Calculated properties

[r²SCAN+rVV10] RbAsO3 in R-3: volume of the conventional unit cell (hexagonal axes, Z = 6) = 426.9 Å³
[SevenNet-0 (machine-learned potential)] LaRh2CoGa4 in R-3m: volume of the conventional unit cell (hexagonal axes, Z = 3) = 408.8 Å³
[r²SCAN] SeO2 in P212121: volume of the conventional unit cell = 182.8 Å³, number of atoms in the cell = 12
[MACE-MPA-0 (machine-learned potential)] ordered MgPbS0.5Se1.5 in P3m1: volume of the conventional unit cell (8 atoms) = 258.2 Å³, volume per atom = 32.28 Å³
[r²SCAN+U] KMnW2O8 in C2/m: volume of the conventional unit cell = 398.4 Å³, number of formula units Z = 2, volume per atom = 16.60 Å³
[PET-OMAD-S (machine-learned potential)] MoSi2-type Au2Al: volume of the conventional unit cell (Z = 2) = 96.57 Å³
[GGA-PBEsol] Li2Ge in Cmcm: volume of the conventional unit cell = 180.1 Å³, number of atoms in the cell = 12
[PBEsol+U] CsCu3O2 in P-3m1: volume of the conventional unit cell = 121.9 Å³, number of atoms in the cell = 6
[r²SCAN] Zr4GaC in P4/mcc: volume of the conventional unit cell (Z = 2) = 212.5 Å³, volume per atom = 17.71 Å³
[r²SCAN] kagome potassium vanadium antimonide: volume of the conventional unit cell = 240.0 Å³, number of formula units Z = 1
[PET-OMat-S+D3(BJ) (machine-learned potential)] AlB5N5As in Cm: volume of the conventional unit cell (24 atoms) = 299.3 Å³
[r²SCAN] MoGeAs in C2/m: volume of the conventional unit cell (Z = 4) = 202.7 Å³, volume per atom = 16.89 Å³
[MACE-MPA-0 (machine-learned potential)] TaMn4Al3 in P4/mmm: volume of the conventional unit cell (Z = 1) = 107.5 Å³, volume per atom = 13.44 Å³
[PBE+U] NaLiCoO2 in P21/c: volume of the conventional unit cell (Z = 4) = 231.6 Å³
[r²SCAN] Ca2Y4Pt5Au in I4/mmm: volume of the conventional unit cell = 516.8 Å³, number of atoms in the cell = 24
[SevenNet-l3i5 (machine-learned potential)] Pt2Bi in P4/nmm (remark: doubtful: it relaxed to a cell whose proportions differ from the given one's by over 8%): volume of the conventional unit cell (Z = 2) = 121.1 Å³
[r²SCAN+D3(BJ)] C6H4BCl3N2S in C2/m: volume of the conventional unit cell (68 atoms) = 949.9 Å³
[HSE] CdBiAsO5 in P-1: volume of the conventional unit cell = 238.8 Å³, number of formula units Z = 2
[r²SCAN] Ca3O2(SO4) in Cmc21: volume of the conventional unit cell (Z = 4) = 582.8 Å³
[HSE] Lu3TaO4N2 in P1: volume of the conventional unit cell = 271.2 Å³, number of formula units Z = 2
[HSE] Cu8GaGe2 in Immm: volume of the conventional unit cell (22 atoms) = 291.3 Å³, volume per atom = 13.24 Å³
[PET-OMAD-S (machine-learned potential)] BaPtCuGe2 in I-4m2: volume of the conventional unit cell = 205.3 Å³, number of atoms in the cell = 10
[r²SCAN] Hf4CoP in P4/mcc: volume of the conventional unit cell = 212.6 Å³, number of formula units Z = 2
[SevenNet-l3i5 (machine-learned potential)] CoMnP in Pnma: volume of the conventional unit cell (12 atoms) = 135.3 Å³
[r²SCAN] InGeS3 in P-31m: volume of the conventional unit cell (Z = 2) = 236.8 Å³, volume per atom = 23.68 Å³
[MACE-MPA-0 (machine-learned potential)] TiNb3 in Fm-3m: volume of the conventional unit cell (16 atoms) = 288.1 Å³
[r²SCAN+rVV10] ZnSnBrF3 in R3m: volume of the conventional unit cell (hexagonal axes) = 421.6 Å³, number of atoms in the cell = 18, volume per atom = 23.42 Å³
[PET-MAD-S 1.6+D3(BJ) (machine-learned potential)] YLuAt6 in Amm2: volume of the conventional unit cell = 633.1 Å³, number of formula units Z = 2, volume per atom = 39.57 Å³
[GGA-PBEsol] Al2S3 (aluminium sulfide) in Cc: volume of the conventional unit cell (Z = 4) = 424.8 Å³
[GGA-PBEsol] PdNiF6 in R-3: volume of the conventional unit cell (hexagonal axes) = 280.5 Å³, number of atoms in the cell = 24
[HSE] KLiLu2O4 in R3m: volume of the conventional unit cell (hexagonal axes) = 336.5 Å³, number of atoms in the cell = 24
[r²SCAN] BaLaON in Pmc21: volume of the conventional unit cell = 187.8 Å³, number of atoms in the cell = 8